r²SCAN+rVV10 shifted to the HSE06 gap gives Cs₂KSn₂Cl₇ (space group I4/mmm, no. 139) a calculated absorption threshold measured from the band-gap energy of 0.00 eV, an absorption threshold for vertical transitions at α = 10 μm⁻¹ of 2.56 eV, a 589 nm absorption coefficient due to k-conserving transitions of 6.2 per μm and an ideal solar cell efficiency for a 0.5 μm thick absorber with direct absorption only of 25.1 %.